compound & symmetry & method & ρ_calc [g/cc] & energy relative to the most stable decomposition products [meV/atom] & cohesive energy [eV per atom] \\
\hline
Be2AlAsSe2 & Pmn2_1, orthorhombic & r²SCAN & 4.02 & 47 & 3.97 \\